First-principles data

## RuScK2O6 (Fm-3m)
PET-OMAD-S (machine-learned potential) results
volume of the unit cell (Z = 4): 497.2 Å³

## VTi3Si2 (Cmmm)
SevenNet-l3i5 (machine-learned potential) results
remark: doubtful: it relaxed to a cell whose proportions differ from the given one's by over 8%
volume of the unit cell: 176.4 Å³
number of formula units Z: 2

## Ti3HfC4 (P-43m)
PET-OMAD-S (machine-learned potential) results
volume of the unit cell (8 atoms): 108.2 Å³

## Li2CdGeSe2Te2 (Fmm2)
MACE-MPA-0 (machine-learned potential) results
volume of the unit cell (Z = 4): 919.9 Å³

## Ca2NiO2(PO4) (Cmc21)
r2SCAN+U results
volume of the unit cell: 482.0 Å³
number of formula units Z: 4
volume per atom: 12.05 Å³

## CuMgBa (P4/nmm)
DFT-LDA results
remark: doubtful: it relaxed to a cell whose proportions differ from the given one's by over 8%
volume of the unit cell (Z = 2): 157.3 Å³

## BaNi30N6 (Cmmm)
r2SCAN meta-GGA results
volume of the unit cell: 916.1 Å³
number of formula units Z: 2

## β-oxygen (R-3m)
r2SCAN+D3(BJ) results
remark: doubtful
volume of the unit cell (hexagonal axes): 104.3 Å³
number of atoms in the cell: 6
volume per atom: 17.38 Å³

## Zn2BiSb3 (P41)
r2SCAN+rVV10 results
volume of the unit cell (Z = 4): 758.4 Å³

## LuScO3 (R-3c)
DFT (PBEsol) results
volume of the unit cell (hexagonal axes): 396.3 Å³
number of atoms in the cell: 30

## BaRhH3 (C2221)
r2SCAN meta-GGA results
volume of the unit cell: 292.2 Å³
number of formula units Z: 4
volume per atom: 14.61 Å³

## Pb3SnSe3Te (R3m)
r2SCAN meta-GGA results
volume of the unit cell (hexagonal axes): 727.0 Å³
number of formula units Z: 3
volume per atom: 30.29 Å³